First-principles data

compound, space group, case, theory, remark, result
CaLiSb, I4/mmm, -, PET-OMAD-S (machine-learned potential), without LO-TO splitting, highest phonon wavenumber at q = 0 (without LO–TO splitting) 308 cm⁻¹
CsRb3K2Sb2, P3m1, -, r²SCAN+rVV10, -, convex hull distance ΔE_hull 19 meV per atom; cohesion energy 1.88 eV/atom; density ρ 3.17 g/cc; DFT+SOC formation energy -0.547 eV/atom
a-Hf16.67Si16.67O66.67, -, "In_Si center, mean over sites", hybrid DFT (HSE06), this method missed its lab check; a learned potential made the glass, vertical transition level (0 → -1) relative to the valence band maximum 3.16 eV; vertical (Franck–Condon) 0 → -1 transition level below the CBM 2.80 eV; vertical transition level (-2 → -1) relative to the valence band maximum 2.77 eV; vertical (Franck–Condon) -2 → -1 transition level below the CBM 3.17 eV; vertical transition level (-3 → -2) relative to the valence band maximum 2.70 eV; vertical (Franck–Condon) -3 → -2 transition level below the CBM 3.24 eV
Cr2C, Fddd, -1.5% biaxial strain in the (001) plane, DFT (r2SCAN), doubtful, energy difference ΔE with respect to the unstrained lattice 8.262 meV per atom
BeZnGe2As4, I-4, -, r²SCAN+rVV10, -, average volume per atom 20.9 Å³/atom
YAu2Al2, I4/mmm, -, PBEsol+SOC, -, average volume per atom 19.2 Å³/atom
CoZr2N2Se2(10-14) surface, R-3m, -, DFT (r2SCAN), -, E_surf 0.83 J m-2
Mn7InN2, P4/mmm, -, DFT (r2SCAN), -, density ρ 6.72 g/cc; E_compound − E_competing phases 1 meV per atom; cohesion energy 3.78 eV/atom; density of states at the Fermi level 0.53 per eV per atom
DyNi4Si, Cmmm, -, DFT (r2SCAN), -, incompressibility 172 GPa
Ra2YbWO6, Fm-3m, -, r²SCAN+U, -, spin polarization ratio at the Fermi level -100 %
PtSe2 (0001) on top of NaInSe2 (11-20), -, -, r²SCAN+rVV10, this method failed a lab check: work of separation, work of separation 0.342 J m-2
TlCu2F4, C2/c, -, r²SCAN+U, -, mean atoms-in-molecules (AIM) basin volume for Tl 26.3 Å³; mean atoms-in-molecules (AIM) basin volume for Cu 12.2 Å³; mean atoms-in-molecules (AIM) basin volume for F 13.2 Å³